[a fit to the RPA's screening (on r2SCAN's bands)] Al2 B1 H12 Li3 in P2₁, No. 4: reciprocal screening length = 1.11 Å⁻¹
[a fit to the RPA's screening (on r2SCAN's bands)] Rb2H2TeSe in C2/m: reciprocal screening length = 1.14 Å⁻¹
[a fit to the RPA's screening (on r2SCAN's bands)] As7 K3 in P1̄, No. 2: reciprocal screening length = 1.11 Å⁻¹